{"compound": "BiO6OsTc", "space_group": "P-31c, No. 163", "method": "DFT (r2SCAN)", "unit-cell volume [Å³]": 235.1, "number of formula units Z": 2}
{"compound": "As2Ni3PSc3", "space_group": "P-62m, No. 189", "method": "DFT (PBE)", "unit-cell volume [Å³]": 134.7, "number of atoms in the cell": 9}
{"compound": "CoNi3Si8", "space_group": "Cmmm, No. 65", "method": "DFT (PBEsol)", "unit-cell volume (24 atoms) [Å³]": 306.8, "volume per atom [Å³]": 12.78}
{"compound": "BiSb2Te4", "space_group": "R-3m, No. 166", "method": "vdW-DF-cx", "unit-cell volume (hexagonal axes, 21 atoms) [Å³]": 661.7}
{"compound": "W3MoSe8", "space_group": "P-6m2", "method": "rVV10", "unit-cell volume [Å³]": 256.4, "number of atoms in the cell": 12}
{"compound": "Ga2LaSc2", "space_group": "I4/mmm, No. 139", "method": "hybrid DFT (HSE06)", "unit-cell volume (Z = 2) [Å³]": 243.4, "volume per atom [Å³]": 24.34}
{"compound": "D019 Ir3W", "method": "DFT (PBEsol)", "unit-cell volume [Å³]": 114.6, "number of formula units Z": 2, "volume per atom [Å³]": 14.33}
{"compound": "Mn2V2O7 (manganese pyrovanadate)", "space_group": "Fdd2, No. 43", "method": "DFT (r2SCAN)", "unit-cell volume [Å³]": 1165, "number of atoms in the cell": 88}
{"compound": "CsGdS2", "space_group": "P63/mmc, No. 194", "method": "DFT (PBEsol)", "unit-cell volume [Å³]": 228.3, "number of atoms in the cell": 8}
{"compound": "Sc2CoAl3", "space_group": "P63/mmc", "method": "MACE-MPA-0 (machine-learned potential)", "unit-cell volume [Å³]": 199.5, "number of formula units Z": 2, "volume per atom [Å³]": 16.62}
{"compound": "HgSeTeZn", "space_group": "R3m, No. 160", "method": "PET-MAD-S 1.6 (machine-learned potential)", "unit-cell volume (hexagonal axes) [Å³]": 347.9, "number of atoms in the cell": 12}
{"compound": "As4BeCuGe2", "space_group": "I-42m, No. 121", "method": "DFT (PBEsol)", "unit-cell volume [Å³]": 324.2, "number of atoms in the cell": 16, "volume per atom [Å³]": 20.26}
{"compound": "GaK2O4Y", "space_group": "P2/m, No. 10", "method": "HISS+SOC", "unit-cell volume (Z = 1) [Å³]": 111.2, "volume per atom [Å³]": 13.90}
{"compound": "Na2O2Zn", "space_group": "R-3m, No. 166", "method": "DFT (PBEsol)", "remark": "doubtful: two programs disagree under PBEsol", "unit-cell volume (hexagonal axes) [Å³]": 225.6, "number of atoms in the cell": 15}
{"compound": "Sr2N", "space_group": "R-3m", "method": "PET-OMAD-S (machine-learned potential)", "unit-cell volume (hexagonal axes, Z = 3) [Å³]": 274.6, "volume per atom [Å³]": 30.52}
{"compound": "NbSi2Zr", "space_group": "Pmmm, No. 47", "method": "DFT (PBEsol)", "unit-cell volume (4 atoms) [Å³]": 65.78, "volume per atom [Å³]": 16.44}
{"compound": "NiRuSi2Zr", "space_group": "I-4m2, No. 119", "method": "DFT (PBE)", "unit-cell volume (Z = 2) [Å³]": 147.0}
{"compound": "gamma-TiCu", "space_group": "P4/nmm", "method": "DFT (r2SCAN)", "unit-cell volume (Z = 2) [Å³]": 56.41}
{"compound": "Mg5Se2Te3", "space_group": "C2/m", "method": "CHGNet 0.3.0 (machine-learned potential)", "unit-cell volume [Å³]": 491.8, "number of atoms in the cell": 20}
{"compound": "Au6Ni2Ta", "space_group": "C2/m, No. 12", "method": "DFT (PBEsol)", "unit-cell volume [Å³]": 280.5, "number of formula units Z": 2}
{"compound": "La3Ga2AlCr2O12", "space_group": "I-42d", "method": "DFT (r2SCAN)", "unit-cell volume [Å³]": 2006, "number of formula units Z": 8}
{"compound": "AsGe2La4", "space_group": "I-42d, No. 122", "method": "DFT (r2SCAN)", "unit-cell volume (Z = 4) [Å³]": 813.7}
{"compound": "Co3Nb2Ni3", "space_group": "C222, No. 21", "method": "MS0", "unit-cell volume [Å³]": 194.2, "number of atoms in the cell": 16}
{"compound": "Li3CdO", "space_group": "R3m", "method": "DFT (r2SCAN)", "unit-cell volume (hexagonal axes, Z = 3) [Å³]": 204.0, "volume per atom [Å³]": 13.60}